compound; symmetry; functional; magnetic moment per formula unit [μB]
Zr5Al2Si; Cmcm; r2SCAN meta-GGA; 0.00
MgHg2CdTe4; I-42m; r2SCAN+rVV10; 0.00